{"compound": "β-MoGe₂", "method": "HSE06 + spin-orbit coupling", "intrinsic Seebeck coefficient along the a axis at room temperature [μV K⁻¹]": 13, "intrinsic Seebeck coefficient along the a axis at 600 K [μV K⁻¹]": 23, "intrinsic Seebeck coefficient along the a axis at 900 K [μV K⁻¹]": 29, "intrinsic Seebeck coefficient along the c axis at room temperature [μV K⁻¹]": -16, "intrinsic Seebeck coefficient along the c axis at 600 K [μV K⁻¹]": -46, "intrinsic Seebeck coefficient along the c axis at 900 K [μV K⁻¹]": -81}